DFT results

r2SCAN predicts that monoclinic Au2VZr3 in Cm has a unit cell volume (Z = 2) of 233.8 Å³.
HSE06 gives orthorhombic RhLiF4 in Cmmm a unit cell volume of 138.2 Å³, a number of atoms in the cell of 12 and a volume per atom of 11.52 Å³.
WC gives tetragonal SrLi4N2 in I4_1/amd a cell volume (Z = 4) of 394.0 Å³.
PET-OMat-S (machine-learned potential) gives tetragonal ordered Mg0.5Zn0.5SiP2 in I-4 a unit cell volume (16 atoms) of 324.5 Å³.
PBE predicts that hexagonal manganese telluride in P6_3/mmc (remark: not the ground state) has a unit-cell volume (4 atoms) of 89.89 Å³ and a volume per atom of 22.47 Å³.
EAM (force field) predicts that rhombohedral PbNi5 in R32 has a cell volume V (hexagonal axes) of 263.1 Å³ and a number of atoms in the cell of 18.
rVV10 gives rhombohedral Sc2As2STe5 in R3m a cell volume V (hexagonal axes) of 849.6 Å³ and a number of formula units Z of 3.
r2SCAN predicts that trigonal Al2NP in P3m1 has a conventional cell volume of 59.75 Å³ and a number of formula units Z of 1.
MACE-MPA-0 (machine-learned potential) gives rhombohedral IrTi3Ta2 in R-3m a volume of the unit cell (hexagonal axes, Z = 3) of 301.2 Å³ and a volume per atom of 16.73 Å³.
HSEsol gives trigonal Mg8Cu3SbO12 in P-31m a cell volume V of 281.5 Å³ and a number of atoms in the cell of 24.
r2SCAN+SOC gives tetragonal MoHf2 in I4/mmm a unit cell volume (Z = 2) of 118.6 Å³ and a volume per atom of 19.76 Å³.
r2SCANh gives L10 HgPt a unit cell volume (2 atoms) of 34.96 Å³.
r2SCAN+rVV10 gives rhombohedral Nb2CSb2 in R-3m a unit cell volume (hexagonal axes) of 297.3 Å³ and a number of formula units Z of 3.
PBEsol gives hexagonal AuCaSb in P6_3mc a unit cell volume of 142.5 Å³ and a number of formula units Z of 2.
r2SCAN predicts that cubic Co7Fe in Im-3m has a cell volume of 177.0 Å³, a number of atoms in the cell of 16 and a volume per atom of 11.06 Å³.
r2SCAN gives orthorhombic CdSr2Sb2 in Cmc2_1 a cell volume of 682.1 Å³ and a number of atoms in the cell of 20.
rVV10 gives trigonal GeSn3S7Se in P3m1 a cell volume of 278.3 Å³, a number of formula units Z of 1 and a volume per atom of 23.19 Å³.
PBE gives CsTl2Cl3 in Cmcm a unit-cell volume of 885.1 Å³ and a number of formula units Z of 4.
r2SCAN+rVV10 gives rhombohedral Zn2AgLuTe4 in R3m a volume of the unit cell (hexagonal axes) of 701.0 Å³ and a number of atoms in the cell of 24.
r2SCAN+SOC predicts that tetragonal Ta2HfC3 in I4/mmm has a unit cell volume of 137.8 Å³ and a number of atoms in the cell of 12.
SevenNet-0 (machine-learned potential) gives SnSiO4 in Pmma a unit cell volume of 271.9 Å³ and a number of formula units Z of 2.
r2SCAN gives cubic RuCrNb2 in Fm-3m a cell volume V of 244.0 Å³, a number of formula units Z of 4 and a volume per atom of 15.25 Å³.
PET-MAD-S 1.6 (machine-learned potential) gives tetragonal ordered Sr0.5Ca0.5InAlTe4 in P422 a unit cell volume (14 atoms) of 484.6 Å³.
PET-OMat-S (machine-learned potential) gives rhombohedral Sb2AsTe in R-3m a volume of the conventional unit cell (hexagonal axes) of 338.5 Å³ and a number of atoms in the cell of 12.
MACE-MPA-0 (machine-learned potential) predicts that tetragonal ordered Hg0.2Zn0.8S0.2Te0.8 in I-4 has a unit cell volume (20 atoms) of 576.8 Å³.
PBEsol predicts that CuAgCdGeSe2Te2 in P1 has a conventional cell volume (8 atoms) of 213.0 Å³.
r2SCAN+U predicts that monoclinic FeMn2NaO6 in C2/m has a volume of the unit cell of 245.4 Å³ and a number of formula units Z of 2.
PBE predicts that Al5GaAs4Sb2 in Cm has a unit cell volume of 613.4 Å³, a number of atoms in the cell of 24 and a volume per atom of 25.56 Å³.
LDA predicts that orthorhombic SnCuNiPd in Pmmm has a unit-cell volume of 54.15 Å³ and a number of formula units Z of 1.
MACE-MPA-0 (machine-learned potential) gives TiHf3 in P4/mmm a unit cell volume of 85.72 Å³ and a number of atoms in the cell of 4.
PBE predicts that tetragonal sodium peroxide in P4_2/mmc has a unit cell volume (4 atoms) of 66.49 Å³.
PBE gives LaBi in Fm-3m a unit cell volume (8 atoms) of 295.6 Å³ and a volume per atom of 36.96 Å³.